monoclinic TlReOCl5 in Cc; r²SCAN+rVV10; unit-cell volume: 767.4 Å³; number of formula units Z: 4
Na2TaNbO6 in Fm-3m; MACE-MPA-0 (machine-learned potential); unit-cell volume: 510.1 Å³; number of formula units Z: 4
monoclinic In4Ga3BN8 in Pm; PBE; unit-cell volume: 208.3 Å³; number of formula units Z: 1
tetragonal LiAg4F5 in I4/m; SevenNet-0+D3(BJ) (machine-learned potential); unit-cell volume: 261.2 Å³; number of atoms in the cell: 20; volume per atom: 13.06 Å³
tetragonal Cs6Au4BrCl in I4/mmm; r2SCAN; unit-cell volume (24 atoms): 931.8 Å³; volume per atom: 38.82 Å³
rhombohedral Y4Cu2ZnGa in R-3m; PBEsol; unit-cell volume (hexagonal axes, 24 atoms): 507.1 Å³
rhombohedral K2Ba5F12 in R-3m; r²SCAN+rVV10; unit-cell volume (hexagonal axes, 114 atoms): 2291 Å³
BaFCl in P4/nmm; PET-OMat-S (machine-learned potential); unit-cell volume: 145.9 Å³; number of atoms in the cell: 6; volume per atom: 24.32 Å³
orthorhombic MgCdZn2O4 in Amm2; PBEsol; unit-cell volume: 215.4 Å³; number of formula units Z: 2; volume per atom: 13.46 Å³
tetragonal Re2Si in I4/mmm; r2SCAN; unit-cell volume: 80.70 Å³; number of atoms in the cell: 6
monoclinic Ba5C2F2 in C2/m; r2SCAN; unit-cell volume: 1302 Å³; number of formula units Z: 4; volume per atom: 36.16 Å³
tetragonal CoAuSn4 in P4/mmm; r2SCAN; unit-cell volume: 132.9 Å³; number of atoms in the cell: 6
cubic Mg3HgO4 in P-43m; PBEsol; unit-cell volume: 105.1 Å³; number of formula units Z: 1
hexagonal AsS2 in P6_3/mmc; rev-vdW-DF2; unit-cell volume: 115.3 Å³; number of formula units Z: 2; volume per atom: 19.21 Å³
monoclinic C10H8Cl2CuN2 in C2/c; r²SCAN+rVV10; unit-cell volume: 985.3 Å³; number of formula units Z: 4
rhombohedral MgCaO2 in R-3m; PBEsol; unit-cell volume (hexagonal axes, Z = 3): 137.0 Å³; volume per atom: 11.42 Å³
SrPbAlNbO6 in F-43m; SevenNet-l3i5 (machine-learned potential); unit-cell volume (Z = 4): 494.5 Å³
monoclinic Ac2CdMnO6 in C2/m; r²SCAN+U; unit-cell volume: 269.6 Å³; number of atoms in the cell: 20
monoclinic Al(N3)Cl2 in C2/m; r²SCAN+rVV10; unit-cell volume (12 atoms): 209.2 Å³
tetragonal La9CSb5O4 in P4/n; r²SCAN+rVV10; unit-cell volume (Z = 2): 1044 Å³
orthorhombic Ca2PdO4 in Cmmm; LDA; unit-cell volume (14 atoms): 190.5 Å³
Ba2SrV2O8 in R-3m; PBEsol; unit-cell volume (hexagonal axes): 586.4 Å³; number of atoms in the cell: 39
monoclinic EuHfF7 in P2_1; r²SCAN+rVV10; unit-cell volume: 281.0 Å³; number of formula units Z: 2
CH4N2Se in Pmc21; r²SCAN+D3(BJ)-ATM+SOC; unit-cell volume (Z = 4): 376.8 Å³; volume per atom: 11.78 Å³